Calculated properties

- La2BC (space group C2/m, monoclinic): r2SCAN+rVV10 DOS at the Fermi level 0.70 per eV per atom